| Crystal | Space group | Case | Functional | Result |
|---|---|---|---|---|
| Te16SeO47 | C2 | - | r2SCANh | computed band gap including spin-orbit coupling 0.77 eV; ρ 6.37 g/cc; energy relative to competing phases 86 meV atom⁻¹ |
| In2SiF6 | Fmmm | - | r2SCAN+rVV10 | c-axis hole effective mass 0.49 mₑ; a-axis hole effective mass 0.72 mₑ; hole effective mass along the b axis 5.9 mₑ |
| NaLiCO3 | P1 | (011) surface, ending in Li over Li and O, from the bulk band edges | DFT-HSE06 | CBM depth below vacuum -0.4 eV |
| Au2O3 (gold(III) oxide) | Fdd2 | F at the O position, site 8a at 0 0 0.06 | r2SCAN with HSE06 band edges | unpaired electron count at charge +1 0.00; unpaired electron count at charge 0 1 |